Computed values

Rh2IrO6 (P42/mnm) | r²SCAN | absolute local spin moment on Ir including SOC 0.00 Bohr magnetons | total spin moment (SOC included) 0.00 μB per formula unit
TaCo4Zn (F-43m) | r²SCAN | absolute local spin moment on Ta including SOC 0.41 Bohr magnetons | absolute local spin moment on Co including SOC 1.55 Bohr magnetons | total spin moment (SOC included) 5.25 μB per formula unit
Sr3BiO6 (R-3) | r²SCAN | absolute local spin moment on O including SOC 0.16 Bohr magnetons | total spin moment (SOC included) 1.00 μB per formula unit
K4Ac3PuS8 (R-3m) | r²SCAN+rVV10 | absolute local spin moment on Pu including SOC 4.61 Bohr magnetons | total spin moment (SOC included) 4.85 μB per formula unit
MgCoSn (Pnma) | r²SCAN | absolute local spin moment on Co including SOC 1.11 Bohr magnetons
PdVTe5 (Cmcm) | r²SCAN+rVV10 | absolute local spin moment on V including SOC 0.98 Bohr magnetons
PuVF6 (P-1) | r²SCAN+U | absolute local spin moment on Pu including SOC 4.24 Bohr magnetons | absolute local spin moment on V including SOC 1.55 Bohr magnetons | total spin moment (SOC included) 6.86 μB per formula unit
Ca2ThPuN4 (P2/m) | r²SCAN | absolute local spin moment on Pu including SOC 3.52 Bohr magnetons
HfMnGe (I4/mmm) | r²SCAN | absolute local spin moment on Mn including SOC 3.51 Bohr magnetons
MnCr2Te6 (C2/m) | r²SCAN+rVV10 | absolute local spin moment on Mn including SOC 3.52 Bohr magnetons | absolute local spin moment on Cr including SOC 2.99 Bohr magnetons | absolute local spin moment on Te including SOC 0.20 Bohr magnetons | total spin moment (SOC included) 8.11 μB per formula unit
BaCuHg2F8 (P-1) | r²SCAN+U | absolute local spin moment on Cu including SOC 0.78 Bohr magnetons
Na2CeUS4 (P2/m) | r²SCAN | absolute local spin moment on Ce including SOC 1.04 Bohr magnetons | absolute local spin moment on U including SOC 2.40 Bohr magnetons | total spin moment (SOC included) 3.88 μB per formula unit